Task: estimate the r2SCAN+SOC result for holes in CuCoPtS4 in Imma (remark: The undoped crystal's own electrons and holes change the coefficient by 10 μV/K or more up to 10¹⁹ per cm³ at 600 K and up to 10²⁰ at 900 K, and the second set's often at heavier doping and lower temperature too. Those values, of which some even have their sign reversed, hang on the gap, and on giving electrons and holes the same relaxation time. r2SCAN usually makes a gap too narrow. HSE06 gives these bands a gap of 1.16 eV).
Answer: Seebeck coefficient at 900 K (doping 1e+18 per cm³) -284 μV/K, Seebeck coefficient at 900 K (doping 1e+19 per cm³) -95 μV/K, Seebeck coefficient at 900 K (doping 1e+20 per cm³) 395 μV/K and Seebeck coefficient at 900 K (doping 1e+21 per cm³) 239 μV/K

Task: estimate the HSE06+SOC result for electron transport in BaSc₂S₄ in Pnma.
Answer: Seebeck coefficient at 900 K (doping 1e+18 per cm³) -577 μV/K, Seebeck coefficient at 900 K (doping 1e+19 per cm³) -380 μV/K, Seebeck coefficient at 900 K (doping 1e+20 per cm³) -191 μV/K and Seebeck coefficient at 900 K (doping 1e+21 per cm³) -62 μV/K